First-principles data

Cs2I6LiY (Fm-3m) was studied in PET-OMAD-S (machine-learned potential), where its cell volume V equals 1632 Å³ and its number of atoms in the cell equals 40.

lithium iron(III) oxide (Fd-3m) was studied in r2SCAN+U, where its cell volume V equals 584.3 Å³ and its number of formula units Z equals 16.